Task: estimate the DFT (r2SCAN) result for V<sub>3</sub>C<sub>2</sub> [Cmcm].
Answer: volume of the conventional unit cell (20 atoms) 194.0 Å³

Q: What does optPBE-vdW give for Sr4SSe3 [R-3m]?
A: The unit cell volume (hexagonal axes) is 731.1 Å³ and the number of formula units Z is 3.

Q: What does DFT (r2SCAN) give for WMoCSi [Pmm2]?
A: The unit cell volume is 51.52 Å³, the number of atoms in the cell is 4 and the volume per atom is 12.88 Å³.

Task: estimate the DFT (r2SCAN) result for Th<sub>2</sub>Be<sub>2</sub>C [R-3m].
Answer: cell volume V (hexagonal axes, Z = 3) 275.7 Å³